Calculated properties

pyrite-type platinum diantimonide
functional: r2SCAN meta-GGA
volume of the unit cell: 275.1 Å³
number of atoms in the cell: 12

TiRh₂Ge₂ (titanium rhodium germanide) (space group Fmmm, orthorhombic)
functional: r2SCAN meta-GGA
cell volume V: 317.6 Å³
number of atoms in the cell: 20